DFT results

- MgHf2O5 (Cmcm), interstitial Mg: r2SCAN with HSE06 band edges (remark: further charges may be stable) transition level ε(2+/0) measured from the VBM 5.39 eV, transition level ε(2+/0) measured down from the CBM 1.06 eV
- InVO4 (Cmcm), interstitial H: HSE06 transition level ε(+/0) measured from the VBM 2.95 eV, transition level ε(+/0) measured down from the CBM 1.76 eV
- Cu2MgSiTe4 (#121), Si_Mg defect: r2SCAN+rVV10 with HSE06 band edges (remark: further charges may be stable) transition level ε(2+/+) measured from the VBM 0.40 eV, transition level ε(2+/+) measured down from the CBM 1.16 eV, transition level ε(+/0) measured from the VBM 0.65 eV, transition level ε(+/0) measured down from the CBM 0.92 eV
- BiInS3 (P21/m), interstitial Bi: r2SCAN+rVV10 with HSE06 band edges (remark: further charges may be stable) transition level ε(3+/+) measured from the VBM 1.59 eV, transition level ε(3+/+) measured down from the CBM 0.38 eV